Calculated properties

With PET-OMat-S (machine-learned potential), we obtain for Pd7Sb in Fm-3m a conventional cell volume (Z = 4) of 508.6 Å³ and a volume per atom of 15.89 Å³.
Calculations on CS2 in C2/c with rVV10 yield a conventional cell volume (Z = 4) of 305.2 Å³.
With PBEsol, we obtain for Cd2AlO4 in I4/mmm a conventional cell volume of 156.6 Å³, a number of formula units Z of 2 and a volume per atom of 11.18 Å³.
Calculations on AlCu in P4/nmm with PET-OMat-S (machine-learned potential) (remark: doubtful: it relaxed to a cell whose proportions differ from the given one's by over 8%) yield a conventional cell volume (4 atoms) of 54.84 Å³.
Calculations on BaO4 in C2/c with MACE-MPA-0 (machine-learned potential) yield a conventional cell volume of 302.0 Å³ and a number of formula units Z of 4.
With PET-OMat-S (machine-learned potential), we obtain for Sc2ZnC in P6_3/mmc a conventional cell volume of 139.0 Å³ and a number of atoms in the cell of 8.
Calculations on Hf2MoSi6 in I4/mmm with r2SCAN yield a conventional cell volume of 270.1 Å³ and a number of atoms in the cell of 18.
With r2SCAN, we obtain for ordered Mg0.75Zn0.25O in Pm-3m a conventional cell volume (8 atoms) of 75.29 Å³ and a volume per atom of 9.411 Å³.